{"compound": "Fe-Zn compound Fe8Zn", "space_group": "I4/mmm", "system": "(100) surface, 8.4 Å thick film", "method": "r2SCAN+rVV10", "calculated band gap [eV]": 0.00}
{"compound": "scandium indium nitride (Sc3InN2)", "space_group": "P6_3/mmc", "method": "DFT-r2SCAN", "bulk modulus [GPa]": 130}
{"compound": "YScO3", "space_group": "Imma", "method": "DFT-r2SCAN", "gap slope with pressure [meV/GPa]": 25.2, "calculated gap slope with log volume [eV]": -4.11, "calculated least direct gap slope with log volume [eV]": -4.11, "hydrostatic bulk modulus [GPa]": 163}
{"compound": "Y3Zn11", "space_group": "Immm", "method": "DFT-r2SCAN", "plasma energy [eV]": 4.2, "root mean square Fermi speed [×10⁶ m/s]": 0.54, "states of both spins at Fermi level [per eV per atom]": 0.41, "electron phonon coupling lambda": 0.45, "transport electron phonon coupling": 0.47, "phonon energy below which half of the transport coupling lies [meV]": 12}
{"compound": "wurtzite GaAs", "system": "+1.5% isotropic strain within the (11-20) plane", "method": "GFN1-xTB (tight binding)", "lowest optical phonon at the zone centre (negative if imaginary) [cm⁻¹]": 49.05}
{"compound": "Ta-Zn-Al compound Ta2ZnAl3", "space_group": "P6_3/mmc", "method": "DFT-r2SCAN", "shear modulus [GPa]": 116, "Young's modulus [GPa]": 282, "Poisson ratio": 0.22, "density [g/cm³]": 9.26, "hydrostatic bulk modulus [GPa]": 165, "universal anisotropy index": 0.01}
{"compound": "Ag4Ge2S2Te3Se", "space_group": "P1", "method": "DFT-r2SCAN", "bulk modulus [GPa]": 46}
{"compound": "2H-MoS2", "space_group": "P6_3/mmc", "experiment": "electronic permittivity 15.2 (2H, in the basal plane, infrared reflectivity)", "method": "DFT-r2SCAN", "electronic permittivity by r2SCAN": 11.73}
{"compound": "zirconium titanium nitride (ZrTi5N)", "space_group": "Cm", "method": "DFT-PBEsol", "volume [Å³ per atom]": 15.8}
{"compound": "BaMgTaN3", "space_group": "Cmcm", "method": "DFT-r2SCAN", "gap slope with pressure [meV/GPa]": -3.8, "calculated gap slope with log volume [eV]": 0.50, "calculated least direct gap slope with log volume [eV]": 0.44, "hydrostatic bulk modulus [GPa]": 130}
{"compound": "MgCu4ZnIn2", "space_group": "P4/mmm", "method": "DFT-r2SCAN", "absorption of a small sphere in water (400 to 700 nm) [μm²/μm³]": 10, "absorption of a small sphere in water (700 to 1350 nm) [μm²/μm³]": 5.1}
{"compound": "P4_12_12 SiO2(100)/I23 Bi12SiO20(110) junction", "method": "r2SCAN+rVV10", "shortest distance across [Å]": 1.61, "interface dipole [eV]": 2.54}